Calculated properties

When TiS (P-6m2) is calculated with r²SCAN, the shear modulus of elasticity is 107 GPa and the elastic modulus (E) is 259 GPa.
When PdAl2S4 (P21/c) is calculated with r2SCAN+rVV10, the cell volume per atom is 20.9 Å³/atom.